ordered MgSn0.5Ge0.5O3 (C2/m, monoclinic) by DFT (r2SCAN) => mean distance from Ge to its 6 nearest neighbours 1.926 Å, mean distance from Sn to its 6 nearest neighbours 2.060 Å